compound & space group & method & total magnetic moment per formula unit [Bohr magnetons] \\
\hline
Fe$_{3}$TaTi$_{2}$ & No. 123 & DFT (r2SCAN) & 0.00 \\
MgAl2SbAsSe4 & R3m & vdW-DF3-opt2 & 0.00 \\
Sr3GeSe4 & I-43m & r2SCAN+rVV10 & 0.00 \\
MgLiKTe$_{2}$ & No. 156 & DFT (r2SCAN) & 0.00 \\
Au$_{7}$Cu & No. 229 & DFT (r2SCAN) & 0.00 \\
fluorite-type strontium bromide & - & SCAN & 0.00 \\
InNaK$_{2}$Sb$_{2}$ & No. 64 & r2SCAN+rVV10 & 0.00 \\
Mo$_{2}$FeCdO$_{8}$ & No. 82 & r2SCAN+U & 0.00 \\
Ga$_{3}$MgSc$_{4}$ & No. 166 & DFT (r2SCAN) & 0.00 \\
SrGa2Si2O8 & C2/c & DFT (r2SCAN) & 0.00 \\
WCs$_{3}$Br$_{8}$ & No. 36 & r2SCAN+U+rVV10 & 1.00 \\
Ir$_{2}$BaSe$_{4}$ & No. 11 & DFT (r2SCAN) & 0.00 \\